DFT results

- CaO₈TeZr₂ in Cmmm, N_O defect, Wyckoff position 4j (0, 0.28, 0.5): r2SCAN with HSE06 band edges unpaired electrons (charge +1) 2, unpaired electrons (charge 0) 1, unpaired electrons (charge -1) 0.00
- O₂₀Sn₇Ti₃ in Cmmm, Sb_Sn defect, Wyckoff 4l, x/a = 0, y/b = 0.5, z/c = 0.1: r2SCAN with HSE06 band edges unpaired electrons (charge +1) 0.00, unpaired electrons (charge 0) 1, unpaired electrons (charge -1) 0.00
- CdMg₂O₃ in P3̄m1, Oᵢ defect: r2SCAN with HSE06 band edges unpaired electrons (charge +1) 1, unpaired electrons (charge 0) 0.00
- GeSSe in P2₁/c, Cr_Ge defect: r2SCAN+rVV10 with HSE06 band edges unpaired electrons (charge +1) 1, unpaired electrons (charge 0) 2, unpaired electrons (charge -1) 3
- rhombohedral perovskite GaLaO₃, N_O defect: r2SCAN with HSE06 band edges unpaired electrons (charge +3) 0.00, unpaired electrons (charge +1) 0.00, unpaired electrons (charge 0) 1, unpaired electrons (charge -1) 0.00
- Al₂MoO₆ in P4₂/mnm, N_O defect, Wyckoff position 8j (0.3, 0.3, 0.33): r2SCAN with HSE06 band edges unpaired electrons (charge +3) 0.00, unpaired electrons (charge +1) 0.00, unpaired electrons (charge 0) 1, unpaired electrons (charge -1) 0.00
- Ca₂Li₄MgN₆Si₂ in C2/m, Mg_Li defect: r2SCAN with HSE06 band edges (remark: further charges may be stable) unpaired electrons (charge +1) 0.00, unpaired electrons (charge 0) 1
- GeAs2O4 in P21/c, Ge on As's site, site 4e at 0.27 0.59 0.71: r2SCAN with HSE06 band edges (remark: further charges may be stable) unpaired electrons (charge 0) 1, unpaired electrons (charge -1) 0.00
- beta-N₄Si₃, Taᵢ defect: r2SCAN with HSE06 band edges unpaired electrons (charge +4) 1, unpaired electrons (charge +3) 2, unpaired electrons (charge +2) 3, unpaired electrons (charge +1) 2, unpaired electrons (charge 0) 1, unpaired electrons (charge -1) 0.00
- Bi₂O₆Sr in P3̄1m, Biᵢ defect: r2SCAN with HSE06 band edges (remark: further charges may be stable) unpaired electrons (charge +3) 0.00, unpaired electrons (charge +2) 1, unpaired electrons (charge +1) 0.00
- sinoite (N₂OSi₂), Tiᵢ defect: r2SCAN with HSE06 band edges unpaired electrons (charge +3) 1, unpaired electrons (charge +2) 2, unpaired electrons (charge +1) 3, unpaired electrons (charge 0) 2, unpaired electrons (charge -1) 3, unpaired electrons (charge -2) 0.00
- AlGaInSb₃ in Imm2, Ni_Ga defect: r2SCAN+rVV10 with HSE06 band edges unpaired electrons (charge -1) 2, unpaired electrons (charge -2) 1
- OZn, vanadium dopant on a zinc site: r2SCAN with HSE06 band edges (remark: further charges may be stable) unpaired electrons (charge +3) 0.00, unpaired electrons (charge +2) 1, unpaired electrons (charge +1) 2
- chalcopyrite AgAlSe2 in I-42d, Mn on Al's site: r2SCAN with HSE06 band edges (remark: further charges may be stable) unpaired electrons (charge 0) 4, unpaired electrons (charge -1) 5
- CuInMg₂S₄ in I4̄2m, V_Cu defect: r2SCAN with HSE06 band edges (remark: further charges may be stable) unpaired electrons (charge 0) 1, unpaired electrons (charge -1) 0.00
- FO₁₂Sr₅V₃ in P6₃/m, O_F defect: r2SCAN with HSE06 band edges unpaired electrons (charge +1) 0.00, unpaired electrons (charge 0) 1, unpaired electrons (charge -1) 0.00
- TiO(SO4) in Pnma, O vacancy, site 4a at 0 0 0: r2SCAN with HSE06 band edges (remark: further charges may be stable; The perfect crystal gains by a distortion that a defect or a carrier set off in another calculation, so it is probably unstable at 0 K, and these numbers are for the undistorted form) unpaired electrons (charge +2) 0.00, unpaired electrons (charge +1) 1
- As₃Ga₄P in P4̄3m, V_As defect: r2SCAN with HSE06 band edges unpaired electrons (charge +3) 0.00, unpaired electrons (charge +1) 0.00, unpaired electrons (charge -1) 0.00, unpaired electrons (charge -2) 1, unpaired electrons (charge -3) 0.00
- FeSe₂ in Pa3̄, N_Se defect: r2SCAN with HSE06 band edges unpaired electrons (charge +2) 3, unpaired electrons (charge 0) 1, unpaired electrons (charge -1) 0.00
- chalcopyrite MgSnAs2 in I-42d, O on As's site: r2SCAN+rVV10 with HSE06 band edges unpaired electrons (charge +1) 0.00, unpaired electrons (charge 0) 1, unpaired electrons (charge -1) 0.00
- Sr2GeO4 in Fddd, Sr vacancy: r2SCAN with HSE06 band edges unpaired electrons (charge 0) 0.00, unpaired electrons (charge -1) 1, unpaired electrons (charge -2) 0.00
- Ba₂FO₃Sc in I4mm, K_Ba defect, 2a site at (0, 0, 0): r2SCAN with HSE06 band edges (remark: further charges may be stable) unpaired electrons (charge 0) 1, unpaired electrons (charge -1) 0.00
- AsCu₄KS₄ in P2₁, As_Cu defect, 2a site at (0.42, 0.12, 0.87): r2SCAN with HSE06 band edges unpaired electrons (charge +2) 0.00, unpaired electrons (charge 0) 0.00, unpaired electrons (charge -1) 1, unpaired electrons (charge -2) 0.00
- InNbO4 in P2/c, Mg on In's site: r2SCAN with HSE06 band edges unpaired electrons (charge +1) 0.00, unpaired electrons (charge 0) 1, unpaired electrons (charge -1) 0.00
- K2GeSe3 in P-1, Br on Se's site, site 2i at 0.37 0.81 0.92: r2SCAN+rVV10 with HSE06 band edges unpaired electrons (charge +1) 0.00, unpaired electrons (charge 0) 1, unpaired electrons (charge -1) 0.00
- AsB₂P in P4̄m2, V_As defect: r2SCAN with HSE06 band edges (remark: further charges may be stable) unpaired electrons (charge +1) 0.00, unpaired electrons (charge 0) 1, unpaired electrons (charge -1) 0.00
- Ca2ZrO4 in Pbam, interstitial Zr: r2SCAN with HSE06 band edges (remark: further charges may be stable) unpaired electrons (charge +4) 0.00, unpaired electrons (charge +3) 1, unpaired electrons (charge +2) 2, unpaired electrons (charge +1) 1, unpaired electrons (charge 0) 2
- Bi₂O₇Sr₂ in Imma, N_O defect, at (0, 0.25, 0.85) on a 4e lattice site: r2SCAN with HSE06 band edges (remark: further charges may be stable) unpaired electrons (charge +2) 1
- MgCdSe2 in P-4m2, Eu on Cd's site: r2SCAN+rVV10 with HSE06 band edges unpaired electrons (charge +1) 6, unpaired electrons (charge 0) 7
- O₆SnSrTe in P312, Sn_Te defect: r2SCAN with HSE06 band edges (remark: further charges may be stable) unpaired electrons (charge 0) 2, unpaired electrons (charge -1) 1, unpaired electrons (charge -2) 0.00
- α-cristobalite GeO₂, Ga_Ge defect: r2SCAN with HSE06 band edges unpaired electrons (charge +2) 1, unpaired electrons (charge +1) 0.00, unpaired electrons (charge 0) 1, unpaired electrons (charge -1) 0.00
- sanbornite (BaO₅Si₂), K_Ba defect: r2SCAN with HSE06 band edges (remark: further charges may be stable) unpaired electrons (charge 0) 1, unpaired electrons (charge -1) 0.00